Computed values

* non-crystalline 59.6SiO<sub>2</sub>–34MgO–6.4Y<sub>2</sub>O<sub>3</sub> (mol%): r2SCAN+rVV10 (remark: a learned potential made the glass) ε<sub>∞</sub> 2.61, relative permittivity ε<sub>r</sub> (static) 7.31
* non-crystalline La<sub>0.95</sub>Sc<sub>0.05</sub>O<sub>1.11</sub>N<sub>0.26</sub>: r2SCAN+rVV10 (remark: a learned potential made the glass) ε<sub>∞</sub> 4.88, relative permittivity ε<sub>r</sub> (static) 28.8
* non-crystalline Sb<sub>34</sub>Ge<sub>15</sub>Se<sub>51</sub>: r2SCAN+rVV10 (remark: a learned potential made the glass) ε<sub>∞</sub> 12.6, relative permittivity ε<sub>r</sub> (static) 28.9
* non-crystalline 46.8B<sub>2</sub>O<sub>3</sub>–38.7SiO<sub>2</sub>–14.5Y<sub>2</sub>O<sub>3</sub> (mol%): r2SCAN+rVV10 (remark: a learned potential made the glass) ε<sub>∞</sub> 2.57, relative permittivity ε<sub>r</sub> (static) 6.28
* non-crystalline 41.4ZrO<sub>2</sub>–14.9La<sub>2</sub>O<sub>3</sub>–29.9SiO<sub>2</sub>–13.8TiO<sub>2</sub> (mol%): r2SCAN+rVV10 (remark: a learned potential made the glass) ε<sub>∞</sub> 3.94, relative permittivity ε<sub>r</sub> (static) 18.3
* amorphous As43S40Se17: r2SCAN+rVV10 (remark: a learned potential made the glass) ε<sub>∞</sub> 7.15, relative permittivity ε<sub>r</sub> (static) 10.9